Calculated properties

According to HSE06+SOC, electrons in BaCa2In6O12 [P-6] has a Seebeck coefficient S at T = 900 K and doping concentration 1e+18 cm⁻³ of -472 uV/K, a Seebeck coefficient S at T = 900 K and doping concentration 1e+19 cm⁻³ of -278 uV/K and a Seebeck coefficient S at T = 900 K and doping concentration 1e+20 cm⁻³ of -110 uV/K.
According to r2SCAN+SOC, electrons in RbY(SeO3)Cl2 [P-1] (remark: The electrons are so heavy that they may hop rather than move in bands, which the calculation assumes) has a Seebeck coefficient S at T = 900 K and doping concentration 1e+18 cm⁻³ of -810 uV/K, a Seebeck coefficient S at T = 900 K and doping concentration 1e+19 cm⁻³ of -612 uV/K, a Seebeck coefficient S at T = 900 K and doping concentration 1e+20 cm⁻³ of -413 uV/K and a Seebeck coefficient S at T = 900 K and doping concentration 1e+21 cm⁻³ of -209 uV/K.
According to r2SCAN+SOC, p-type carriers in Ba₂SrBN₃ [P4/mmm] (remark: The undoped crystal's own electrons and holes change the coefficient by 10 μV/K or more up to 10¹⁸ per cm³ at 900 K, and the second set's often at heavier doping and lower temperature too. Those values hang on the gap, and on giving electrons and holes the same relaxation time. r2SCAN usually makes a gap too narrow) has a Seebeck coefficient S at T = 900 K and doping concentration 1e+18 cm⁻³ of 733 uV/K, a Seebeck coefficient S at T = 900 K and doping concentration 1e+19 cm⁻³ of 586 uV/K, a Seebeck coefficient S at T = 900 K and doping concentration 1e+20 cm⁻³ of 390 uV/K and a Seebeck coefficient S at T = 900 K and doping concentration 1e+21 cm⁻³ of 199 uV/K.
According to r2SCAN+SOC, electrons in Ba5P2O2 [Ima2] has a Seebeck coefficient S at T = 900 K and doping concentration 1e+18 cm⁻³ of -588 uV/K, a Seebeck coefficient S at T = 900 K and doping concentration 1e+19 cm⁻³ of -393 uV/K, a Seebeck coefficient S at T = 900 K and doping concentration 1e+20 cm⁻³ of -218 uV/K and a Seebeck coefficient S at T = 900 K and doping concentration 1e+21 cm⁻³ of -100 uV/K.